Q: What does DFT-r2SCAN give for GdAsO (Amm2)?
A: The mean atomic volume is 19.1 Å^3/atom.

Q: What does DFT-r2SCAN give for Ca4PdPt (C2/c)?
A: The mean atomic volume is 28.0 Å^3/atom.

Task: estimate the DFT-PBEsol result for Sc7O2N5 (C2/m).
Answer: mean atomic volume 11.0 Å^3/atom

Q: What does DFT-r2SCAN give for HfRh4In3 (I4/mmm)?
A: The mean atomic volume is 16.6 Å^3/atom.